RuTiSr₂O₆ (I4/m), pressurized to 10 GPa by HSE06 => magnetic moment 0.2 μB per atom
orthorhombic AlSmO₃ by r²SCAN (remark: 4f moments left out) => magnetic moment 0.0 μB per atom
GaCo₅Mn₄ (R3̄m) by r²SCAN (remark: the magnetic order is undecided) => magnetic moment 0.0 μB per atom
HfCdN₂ (P3m1) by r²SCAN => magnetic moment 0.0 μB per atom
OsLaSbO₆ (P312) by vdW-DF-cx => magnetic moment 0.2 μB per atom
AlInS₂ (I4/mcm) by r2SCAN+rVV10 => magnetic moment 0.0 μB per atom
Re₂PdO₈ (P3̄) by r2SCAN+rVV10 => magnetic moment 0.2 μB per atom
Co₃TaTi₂ (Imma) by r²SCAN => magnetic moment 0.6 μB per atom